Sc5GeBi4 (I4/m) was studied in r2SCAN+rVV10, where its ε″ (interband, 3 eV) equals 14 and its ε″ (interband, 5 eV) equals 8.4. Within r²SCAN, VCr2Mn (#71) (remark: The state that began with all its spins parallel has lost its moments, and lies 205 meV per spin above this order in r2SCAN, which is far less than parallel spins do in the model. So its spins don't follow the model, and none of these values can be relied on; may be wrong, to judge by measurements) is found to have an antiferromagnetic-to-paramagnetic transition temperature of 3090 K, a T_MFA of 4170 K, a paramagnetic Curie temperature θ_p of -6810 K, a width of the magnon spectrum of 925 meV and a fastest spin-wave speed of 220 km/s. Within r²SCAN, Ga24RuB7N32 (#1) (remark: the magnetic order is undecided) is found to have a total magnetic moment per atom of 0.02 μB/atom. AgInHfTe3 (#11) was studied in r2SCAN+rVV10, where its shortest Ag–Te distance equals 2.76 Å, its shortest Hf–Te distance equals 2.84 Å and its shortest In–Te distance equals 3.36 Å. Within r2SCAN+rVV10, Ho2MgSe4 (#227) (temp. 300 K) is found to have a phonon thermal conductivity of 5.2 W m⁻¹ K⁻¹, an isotopically pure κ_ph of 5.2 W m⁻¹ K⁻¹, a lattice thermal conductivity of a polycrystal with 100 nm grains of 2.5 W m⁻¹ K⁻¹, a lattice component of thermal diffusivity of 3.6 mm²/s, an isochoric heat capacity per unit volume of 1.45 MJ/(m³ K) and a heat-capacity-weighted mean anharmonic linewidth relative to frequency (%) of 1.3. LaTeF (P63/mmc) was studied in GGA-PBEsol (remark: doubtful), where its direction-averaged optical dielectric constant equals 8.364, its lattice thermal conductivity at 300 K, averaged over x, y and z equals 5.066 W m⁻¹ K⁻¹, its basal-plane (⊥ c) lattice thermal conductivity at T = 300 K equals 4.592 W m⁻¹ K⁻¹, its c-axis lattice thermal conductivity at 300 K equals 6.016 W m⁻¹ K⁻¹, its mean κ_lat of the monoisotopic crystal at T = 300 K equals 5.192 W m⁻¹ K⁻¹ and its static refractive index n(0) averaged over directions equals 2.892. Free holes in NaMgSb (#129) was studied in r2SCAN + SOC, where its Seebeck coefficient α for a doping density of 1e+18/cm³ at 300 K equals 436 μV K⁻¹, its Seebeck coefficient α for a doping density of 1e+19/cm³ at 300 K equals 257 μV K⁻¹, its Seebeck coefficient α for a doping density of 1e+20/cm³ at 300 K equals 148 μV K⁻¹ and its Seebeck coefficient α for a doping density of 1e+21/cm³ at 300 K equals 58 μV K⁻¹. Within PBEsol+DMFT at 600 K with a fixed double counting, V4BS8 (F-43m) (double counting: fixed, bands: pbesol, kelvin: 600) is found to have a magnetic-ion contribution to the states at the poorer edge of the DMFT gap (0 if there is no gap or a wide band sets it) of 0.00 %. Within r²SCAN, the (10-10) surface of NdAuIn (P-62m) (ending in Nd over Au) is found to have a perpendicular relaxation of the outermost neodymium atoms away from the slab's central plane of -0.21 Å. CsRb2TlCl4 (#10) was studied in r2SCAN+rVV10 (remark: without LO-TO splitting), where its ω_max(Γ) equals 157 cm⁻¹. YRh4O8 (R-3m) was studied in r²SCAN, where its mean atoms-in-molecules (AIM) basin volume for Y equals 12.9 Å3, its mean atoms-in-molecules (AIM) basin volume for Rh equals 12.0 Å3 and its mean atoms-in-molecules (AIM) basin volume for O equals 13.0 Å3. NiCoP2O7 (#5) was studied in r2SCAN+U, where its mean Ni spin magnetic moment including the spin polarization it induces equals 2 Bohr magnetons and its mean Co spin magnetic moment including the spin polarization it induces equals 3 Bohr magnetons. Within r²SCAN, Cu2Ti3O8 (C2/m) is found to have an electric field gradient V_zz at Cu of -18.0 ×10²¹ V/m², a η of the EFG at Cu of 0.10, a modulus of the copper nuclear quadrupole coupling e²Qq/h of 96.0 MHz and a highest Cu NQR frequency of 48.1 MHz. Within r²SCAN, Na2SiAs2 (#72) is found to have a shortest Si–As distance of 2.37 Å and a shortest Na–As distance of 2.97 Å. Within r²SCAN, ScRh6GeP3 (P-6) is found to have an ε″ (interband, 3 eV) of 15 and an ε″ (interband, 5 eV) of 9.6. Within r2SCAN+rVV10, SnGeSb2 (#166) is found to have a reflectivity for light of wavelength 450 nm of 88 %, a reflectivity for light of wavelength 550 nm of 87 %, a reflectivity for light of wavelength 633 nm of 87 % and a reflectivity for light of wavelength 650 nm of 87 %. Within HSE, Cu6GeWSe8 (#216) is found to have a theoretical smallest valence-to-conduction band gap at the same k-point of 1.014 eV. Within r²SCAN, the (101) surface of YPd5Ga2 (I4/mmm) (ending in Pd over Pd and Ga and, on the other side, ending in Pd over Ga, Pd and Y) is found to have an average surface energy of the two slab faces of 1.47 J/m^2 and a mean tensile surface stress averaged over in-plane directions of 1.7 N/m. La3Au2N (#63) was studied in r²SCAN, where its mean atoms-in-molecules (AIM) basin volume for La equals 23.5 Å3, its mean atoms-in-molecules (AIM) basin volume for Au equals 34.6 Å3 and its mean atoms-in-molecules (AIM) basin volume for N equals 17.2 Å3. Within r²SCAN, Sr2Co2GaC (#71) (remark: The state that began with all its spins parallel has lost its moments, and lies 78 meV per spin above this order in r2SCAN, which is far less than parallel spins do in the model. So its spins don't follow the model, and none of these values can be relied on) is found to have a T_MFA of 768 K, a paramagnetic Curie temperature θ_p of -742 K and a width of the magnon spectrum of 416 meV. Within r2SCAN + SOC, electron transport in SrCaHf2O6 (#44) is found to have a (S²σ/τ)_max at T = 600 K subject to abs(S) ≥ 100 μV/K of 13 ×10¹⁰ W/(m K² s). A Mo monovacancy (VMo) in Bi3InMo2O12 (#15) was studied in HSE, where its (−2/−1) CTL above the VBM equals 1.75 eV, its (−2/−1) CTL below the CBM equals 2.21 eV, its (−6/−2) CTL above the VBM equals 2.44 eV and its (−6/−2) CTL below the CBM equals 1.51 eV. Within r2SCAN+rVV10 with HSE06 band edges, BN(0001) [P63/mmc] on a LuTaO4(010) [P2/c] substrate is found to have a valence band offset of BN with respect to LuTaO4 of 2.21 eV and a conduction band offset of BN with respect to LuTaO4 of 2.02 eV. Within r²SCAN, Bi4FeS7 (C2/m) is found to have an energy above hull (E_hull) of 31 meV atom⁻¹, a mass per unit volume of 6.31 g/cm3 and an energy of formation including the spin-orbit interaction of -0.308 eV atom⁻¹.